Compound; Symmetry; Case; Method; Result
Co3Ni4; Immm, no. 71; -; r2SCAN+DMFT at 600 K with a fixed double counting; magnetic-ion contribution to the states at the poorer edge of the DMFT gap (0 if there is no gap or a wide band sets it) 0.00 %
NiPd6Hg5; P4/nmm, no. 129; -; r2SCAN+DMFT at 600 K with a fixed double counting; magnetic-ion contribution to the states at the poorer edge of the DMFT gap (0 if there is no gap or a wide band sets it) 0.00 %
V3B4; Immm, no. 71; -; r2SCAN+DMFT at 600 K with a fixed double counting; magnetic-ion contribution to the states at the poorer edge of the DMFT gap (0 if there is no gap or a wide band sets it) 0.00 %
RuOs2O6; Pbcn, no. 60; -; PBEsol+DMFT at 600 K; "magnetic-ion contribution to the states at the poorer edge of the DMFT gap (0 if there is no gap or a wide band sets it) 0.00 %; DMFT quasiparticle weight Z 0.92"
Mn2VSi; Fm-3m; double counting: fixed, bands: pbesol, kelvin: 600; PBEsol+DMFT at 600 K with a fixed double counting; "magnetic-ion contribution to the states at the poorer edge of the DMFT gap (0 if there is no gap or a wide band sets it) 0.00 %; average long-lived magnetic moment of the Mn atoms from DMFT 0.34 Bohr magnetons"
Th2CoC2; I4/mmm, no. 139; double counting: fixed, bands: pbesol, kelvin: 600; PBEsol+DMFT at 600 K with a fixed double counting; magnetic-ion contribution to the states at the poorer edge of the DMFT gap (0 if there is no gap or a wide band sets it) 0.00 %
YIrO4; P2/c, no. 13; double counting: following, kelvin: 600; r2SCAN+DMFT at 600 K; magnetic-ion contribution to the states at the poorer edge of the DMFT gap (0 if there is no gap or a wide band sets it) 0.00 %
CoSn4; Ccce; -; PBEsol+DMFT at 600 K with a fixed double counting; magnetic-ion contribution to the states at the poorer edge of the DMFT gap (0 if there is no gap or a wide band sets it) 0.00 %
CrFeP; P-62m, no. 189; double counting: fixed, bands: r2scan, kelvin: 600; r2SCAN+DMFT at 600 K with a fixed double counting; magnetic-ion contribution to the states at the poorer edge of the DMFT gap (0 if there is no gap or a wide band sets it) 0.00 %
TaNiB; Pnma, no. 62; double counting: fixed, bands: r2scan, kelvin: 600; r2SCAN+DMFT at 600 K with a fixed double counting; magnetic-ion contribution to the states at the poorer edge of the DMFT gap (0 if there is no gap or a wide band sets it) 0.00 %
MnTcO3; R3c, no. 161; double counting: following, bands: pbesol, kelvin: 600; PBEsol+DMFT at 600 K; magnetic-ion contribution to the states at the poorer edge of the DMFT gap (0 if there is no gap or a wide band sets it) 72 %
TiMo7; Im-3m; -; PBEsol+DMFT at 600 K with a fixed double counting; magnetic-ion contribution to the states at the poorer edge of the DMFT gap (0 if there is no gap or a wide band sets it) 0.00 %
CoPd17Si9; Amm2, no. 38; double counting: fixed, bands: pbesol, kelvin: 600; PBEsol+DMFT at 600 K with a fixed double counting; magnetic-ion contribution to the states at the poorer edge of the DMFT gap (0 if there is no gap or a wide band sets it) 0.00 %
Zr2TaFe6; R-3m, no. 166; u: 6.3, double counting: fixed, bands: r2scan, kelvin: 600; r2SCAN+DMFT at 600 K with U = 6.3 eV and a fixed double counting; magnetic-ion contribution to the states at the poorer edge of the DMFT gap (0 if there is no gap or a wide band sets it) 0.00 %
MnV5N3; Cm, no. 8; j: 0.7, double counting: following, bands: pbesol, kelvin: 600; PBEsol+DMFT at 600 K with J = 0.7 eV; magnetic-ion contribution to the states at the poorer edge of the DMFT gap (0 if there is no gap or a wide band sets it) 0.00 %
Ti3CrCo6Si2; P3m1, no. 156; j: 0.48, double counting: fixed, bands: pbesol, kelvin: 600; PBEsol+DMFT at 600 K with J = 0.48 eV and a fixed double counting; magnetic-ion contribution to the states at the poorer edge of the DMFT gap (0 if there is no gap or a wide band sets it) 0.00 %
cubic perovskite BaMoO3; -; j: 0.25, double counting: following, bands: pbesol, kelvin: 600; PBEsol+DMFT at 600 K with J = 0.25 eV; magnetic-ion contribution to the states at the poorer edge of the DMFT gap (0 if there is no gap or a wide band sets it) 0.00 %
FePd3Al4; Im-3m, no. 229; double counting: fixed, bands: r2scan, kelvin: 600; r2SCAN+DMFT at 600 K with a fixed double counting; magnetic-ion contribution to the states at the poorer edge of the DMFT gap (0 if there is no gap or a wide band sets it) 0.00 %
NiNb3S6; P6322, no. 182; double counting: fixed, bands: pbesol, kelvin: 600; PBEsol+DMFT at 600 K with a fixed double counting; magnetic-ion contribution to the states at the poorer edge of the DMFT gap (0 if there is no gap or a wide band sets it) 0.00 %
CaPdSn; Pnma, no. 62; -; r2SCAN+DMFT at 600 K with a fixed double counting; magnetic-ion contribution to the states at the poorer edge of the DMFT gap (0 if there is no gap or a wide band sets it) 0.00 %
TiV2Co9; P-3m1, no. 164; double counting: fixed, bands: r2scan, kelvin: 600; r2SCAN+DMFT at 600 K with a fixed double counting; magnetic-ion contribution to the states at the poorer edge of the DMFT gap (0 if there is no gap or a wide band sets it) 0.00 %
Y2Fe3RhGe4; Ibam, no. 72; double counting: fixed, bands: r2scan, kelvin: 600; r2SCAN+DMFT at 600 K with a fixed double counting; magnetic-ion contribution to the states at the poorer edge of the DMFT gap (0 if there is no gap or a wide band sets it) 0.00 %
NbCrMnAl5; I4mm, no. 107; double counting: fixed, bands: pbesol, kelvin: 600; PBEsol+DMFT at 600 K with a fixed double counting; magnetic-ion contribution to the states at the poorer edge of the DMFT gap (0 if there is no gap or a wide band sets it) 0.00 %
Li3V2Sb4; P63/mmc, no. 194; -; PBEsol+DMFT at 600 K with a fixed double counting; magnetic-ion contribution to the states at the poorer edge of the DMFT gap (0 if there is no gap or a wide band sets it) 0.00 %
MnAlB; C2/m; -; r2SCAN+DMFT at 600 K with a fixed double counting; "magnetic-ion contribution to the states at the poorer edge of the DMFT gap (0 if there is no gap or a wide band sets it) 0.00 %; average long-lived magnetic moment of the Mn atoms from DMFT 0.14 Bohr magnetons"
stannite-type Cu2CoGeS4; -; -; PBEsol+DMFT at 600 K; magnetic-ion contribution to the states at the poorer edge of the DMFT gap (0 if there is no gap or a wide band sets it) 24 %
MnFe3Al; P21/c, no. 14; -; r2SCAN+DMFT at 600 K with a fixed double counting; magnetic-ion contribution to the states at the poorer edge of the DMFT gap (0 if there is no gap or a wide band sets it) 0.00 %
Mn2Be3B2; Cmmm, no. 65; -; PBEsol+DMFT at 600 K with a fixed double counting; magnetic-ion contribution to the states at the poorer edge of the DMFT gap (0 if there is no gap or a wide band sets it) 0.00 %
Co8Sn; I4/mmm, no. 139; double counting: fixed, bands: r2scan, kelvin: 600; r2SCAN+DMFT at 600 K with a fixed double counting; magnetic-ion contribution to the states at the poorer edge of the DMFT gap (0 if there is no gap or a wide band sets it) 0.00 %